{"compound": "Ba5Ca", "space_group": "C2/m, no. 12", "method": "DFT-r2SCAN", "elastic modulus c44 [GPa]": 10.0, "elastic modulus c55 [GPa]": 6.6, "elastic modulus c66 [GPa]": 9.5, "elastic modulus c15 [GPa]": -2.9, "elastic modulus c25 [GPa]": -0.3, "elastic modulus c35 [GPa]": 2.8}
{"compound": "NbSb6O12", "space_group": "R-3, no. 148", "method": "DFT-r2SCAN", "enthalpy of formation [eV/atom]": -1.59}
{"compound": "(010) La2NiO3F2 surface", "space_group": "Cccm, no. 66", "system": "top layer a half layer of O, then F", "method": "r²SCAN+U", "direction-averaged surface stress (tensile positive) [N/m]": 1.4}
{"compound": "GdF3", "space_group": "Pnma", "method": "DFT-r2SCAN", "average on-site force constant of Gd [N/m]": 242, "average on-site force constant of F [N/m]": 105}
{"compound": "PdAu2Zn2", "space_group": "R-3m, no. 166", "system": "ε_biax = -1% in the (0001) plane", "method": "MACE-MPA-0 (machine-learned potential)", "frequency of the lowest Γ-point optical mode (negative values denote imaginary frequencies) [cm^-1]": 84.25}
{"compound": "Rb2NiWS4", "space_group": "Fddd, no. 70", "method": "DFT-HSE06", "calculated smallest direct gap [eV]": 1.95, "calculated band gap with SOC [eV]": 1.58, "calculated minimum vertical band gap in the presence of SOC [eV]": 1.94}
{"compound": "Sc2VMoO6", "space_group": "R3", "system": "at 600 K", "method": "r²SCAN+U", "Λ_median of heat-carrying phonons [nm]": 24, "thermal-conductivity-weighted median phonon group velocity [km s⁻¹]": 3.8, "median phonon lifetime (heat-carrying modes) [ps]": 5.1}
{"compound": "Na6U2Mo4O21", "space_group": "P-1, no. 2", "method": "DFT-HSE06", "calculated VBM–CBM gap [eV]": 4.09}
{"compound": "B27 FeB", "system": "B_i migration, path: the easiest", "method": "r²SCAN on a learned potential's paths", "migration barrier [eV]": 1.17}
{"compound": "Rb2ZnSnCl6", "space_group": "P1, no. 1", "method": "DFT-HSE06", "calculated VBM–CBM gap [eV]": 4.13}
{"compound": "LaAuSn", "space_group": "F-43m", "method": "MS2", "cell volume per atom [Å³ per atom]": 27.4}
{"compound": "RbLiI2", "space_group": "Cmcm, no. 63", "method": "DFT-HSE06", "cell volume per atom [Å³ per atom]": 40.6}
{"compound": "GeAt2", "space_group": "P-3m1, no. 164", "method": "r²SCAN+rVV10", "nearest-neighbour Ge–At distance [Å]": 3.08}
{"compound": "P6_3/mmc MoS2(0001) grown on F-43m GaN(111)A", "method": "r²SCAN+rVV10", "W_sep [J/m2]": 0.61, "shortest film–substrate distance [Å]": 1.59, "interface dipole potential [eV]": 0.04}
{"compound": "monoclinic Nb6C5", "space_group": "C2/m, no. 12", "method": "DFT-r2SCAN", "ωp [eV]": 3.73, "root-mean-square Fermi velocity [×10⁵ m/s]": 4.25, "bulk resistivity × electron mean free path [×10⁻¹⁶ Ω m²]": 16.5, "smallest intraband plasma frequency [eV]": 3.32, "max. plasma freq. [eV]": 4.05, "resistivity–mean free path product along the best axis [×10⁻¹⁶ Ω m²]": 14.2}
{"compound": "FrEuO2", "space_group": "P6_3/mmc, no. 194", "method": "DFT-r2SCAN", "ΔE_hull [meV/atom]": 0.0, "mass per unit volume [g/cm^3]": 8.40, "ΔHf (incl. SOC) [eV/atom]": -2.400}
{"compound": "ScHfZr2P4", "space_group": "P2/m, no. 10", "method": "DFT-r2SCAN", "lightness in the CIE L*a*b* color space": 66, "CIELAB a* (+ red, − green)": 1, "b*": -3, "CIE 1976 a,b chroma": 3}
{"compound": "CsNpCl6", "space_group": "R-3m, no. 166", "method": "r²SCAN+rVV10", "magnetization M [μ_B/atom]": 0.00}
{"compound": "Ag2Ru2O7", "space_group": "C2/m, no. 12", "method": "DFT-r2SCAN", "vibrational Helmholtz free energy at 50 K [meV/atom]": 59, "vibrational Helmholtz free energy at 100 K [meV/atom]": 56, "vibrational Helmholtz free energy at 200 K [meV/atom]": 41, "vibrational Helmholtz free energy at 298 K [meV/atom]": 18, "vibrational Helmholtz free energy at 600 K [meV/atom]": -90, "vibrational Helmholtz free energy at 1000 K [meV/atom]": -288}
{"compound": "Mg2CdZnS4", "space_group": "I-42m", "system": "Li on Mg's site", "method": "r²SCAN with HSE06 band edges", "trap level Et − Ev (0/−) [eV]": 0.86, "trap depth Ec − Et (0/−) [eV]": 2.60}
{"compound": "Ca3Ga2Ge3", "space_group": "Cmcm, no. 63", "method": "DFT-r2SCAN", "400–700 nm absorption cross section per volume of a sphere in water in the small-particle limit [μm²/μm³]": 12, "700–1350 nm absorption cross section per volume of a sphere in water in the small-particle limit [μm²/μm³]": 6.9}
{"compound": "La2IrCuSn4", "space_group": "Amm2", "method": "DFT-r2SCAN", "electric field gradient Vzz at Cu [×10²¹ V/m²]": -0.56, "size of the Cu NMR quadrupolar coupling CQ [MHz]": 2.98, "highest Cu NQR frequency [MHz]": 1.57}
{"compound": "Ni3AgIn5", "space_group": "I-4m2, no. 119", "method": "PET-OMat-S (machine-learned potential)", "remark": "without LO-TO splitting", "highest optical phonon frequency at Γ [cm^-1]": 196}
{"compound": "C20H18O8", "space_group": "P-1, no. 2", "method": "r²SCAN+rVV10", "enthalpy of formation [eV/atom]": -0.29}